Computed values

* B<sub>4</sub>HfNbRh<sub>4</sub> (#1): DFT-r2SCAN compression modulus 257 GPa
* AlC<sub>2</sub>NaO<sub>6</sub> (#15): r2SCAN+rVV10 compression modulus 90 GPa
* BCoNb (#189): DFT-r2SCAN compression modulus 264 GPa
* rock-salt ClK: PBE+D3(BJ) compression modulus 19 GPa [measured: bulk modulus 17.4 GPa (rocksalt, 293 K)]